Simulation summary

Ni2CoTi6 in Amm2 by r²SCAN → ε2 at 3 eV excluding the intraband (Drude) term 24, ε2 at 5 eV excluding the intraband (Drude) term 7.7
Rh3FeMn2 in P4/mmm by r²SCAN → ε2 at 0.5 eV excluding the intraband (Drude) term 69, ε2 at 0.75 eV excluding the intraband (Drude) term 26, ε2 at 1 eV excluding the intraband (Drude) term 18, ε2 at 1.25 eV excluding the intraband (Drude) term 21, ε2 at 1.5 eV excluding the intraband (Drude) term 27, ε2 at 2 eV excluding the intraband (Drude) term 26
Fe2ScB2 in I4/mmm by r²SCAN → ε2 at 0.5 eV excluding the intraband (Drude) term 41, ε2 at 0.75 eV excluding the intraband (Drude) term 43, ε2 at 1 eV excluding the intraband (Drude) term 32, ε2 at 1.25 eV excluding the intraband (Drude) term 30, ε2 at 1.5 eV excluding the intraband (Drude) term 25, ε2 at 2 eV excluding the intraband (Drude) term 24
Sn6Nb6Tb in P6/mmm by r²SCAN → ε2 at 3 eV excluding the intraband (Drude) term 15, ε2 at 5 eV excluding the intraband (Drude) term 14
Al7CuLa2 in P4mm by r²SCAN → ε2 at 3 eV excluding the intraband (Drude) term 19, ε2 at 5 eV excluding the intraband (Drude) term 7.5
Ga2CuNb in P4/mmm by r²SCAN → ε2 at 3 eV excluding the intraband (Drude) term 17, ε2 at 5 eV excluding the intraband (Drude) term 14
Co3Y in R-3m by r²SCAN → ε2 at 0.5 eV excluding the intraband (Drude) term 77, ε2 at 0.75 eV excluding the intraband (Drude) term 58, ε2 at 1 eV excluding the intraband (Drude) term 40, ε2 at 1.25 eV excluding the intraband (Drude) term 33, ε2 at 1.5 eV excluding the intraband (Drude) term 30, ε2 at 2 eV excluding the intraband (Drude) term 24
Cu2Pd7 in P-31m by r²SCAN → ε2 at 3 eV excluding the intraband (Drude) term 9.4, ε2 at 5 eV excluding the intraband (Drude) term 5.6
full-Heusler InHfRh2 by r²SCAN → ε2 at 0.5 eV excluding the intraband (Drude) term 4.1, ε2 at 0.75 eV excluding the intraband (Drude) term 7.6, ε2 at 1 eV excluding the intraband (Drude) term 13, ε2 at 1.25 eV excluding the intraband (Drude) term 23, ε2 at 1.5 eV excluding the intraband (Drude) term 19, ε2 at 2 eV excluding the intraband (Drude) term 14
GaZn3Pt4La2 in P-4m2 by r²SCAN → ε2 at 0.5 eV excluding the intraband (Drude) term 91, ε2 at 0.75 eV excluding the intraband (Drude) term 65, ε2 at 1 eV excluding the intraband (Drude) term 47, ε2 at 1.25 eV excluding the intraband (Drude) term 27, ε2 at 1.5 eV excluding the intraband (Drude) term 17, ε2 at 2 eV excluding the intraband (Drude) term 12
IrMgBaSi in P4/nmm by r²SCAN → ε2 at 3 eV excluding the intraband (Drude) term 8.4, ε2 at 5 eV excluding the intraband (Drude) term 4.3
Al3Pd5La2 in Ibam by r²SCAN → ε2 at 0.5 eV excluding the intraband (Drude) term 96, ε2 at 0.75 eV excluding the intraband (Drude) term 54, ε2 at 1 eV excluding the intraband (Drude) term 40, ε2 at 1.25 eV excluding the intraband (Drude) term 27, ε2 at 1.5 eV excluding the intraband (Drude) term 21, ε2 at 2 eV excluding the intraband (Drude) term 15
Al2Mg3 in Cmmm by r²SCAN → ε2 at 0.5 eV excluding the intraband (Drude) term 123, ε2 at 0.75 eV excluding the intraband (Drude) term 67, ε2 at 1 eV excluding the intraband (Drude) term 48, ε2 at 1.25 eV excluding the intraband (Drude) term 33, ε2 at 1.5 eV excluding the intraband (Drude) term 23, ε2 at 2 eV excluding the intraband (Drude) term 14
In3Pd12Ta in P4/mmm by r²SCAN → ε2 at 0.5 eV excluding the intraband (Drude) term 47, ε2 at 0.75 eV excluding the intraband (Drude) term 44, ε2 at 1 eV excluding the intraband (Drude) term 29, ε2 at 1.25 eV excluding the intraband (Drude) term 32, ε2 at 1.5 eV excluding the intraband (Drude) term 39, ε2 at 2 eV excluding the intraband (Drude) term 33
Zn6Cu6Zr in Immm by r²SCAN → ε2 at 0.5 eV excluding the intraband (Drude) term 148, ε2 at 0.75 eV excluding the intraband (Drude) term 99, ε2 at 1 eV excluding the intraband (Drude) term 51, ε2 at 1.25 eV excluding the intraband (Drude) term 33, ε2 at 1.5 eV excluding the intraband (Drude) term 22, ε2 at 2 eV excluding the intraband (Drude) term 15
AlNiCe in P-62m by r²SCAN → ε2 at 0.5 eV excluding the intraband (Drude) term 57, ε2 at 0.75 eV excluding the intraband (Drude) term 49, ε2 at 1 eV excluding the intraband (Drude) term 43, ε2 at 1.25 eV excluding the intraband (Drude) term 38, ε2 at 1.5 eV excluding the intraband (Drude) term 33, ε2 at 2 eV excluding the intraband (Drude) term 20